SrS(100) with a Ta$_{4}$N$_{5}$(100) overlayer, lattice match 2 was studied in r²SCAN+rVV10, where its shortest interatomic distance across the interface equals 2.50 Å and its interface dipole potential step ΔV equals 1.36 eV. SrBi$_{2}$Ta$_{2}$O$_{9}$(100) with a SrWO$_{4}$(001) overlayer was studied in r²SCAN+rVV10, where its shortest interatomic distance across the interface equals 2.37 Å.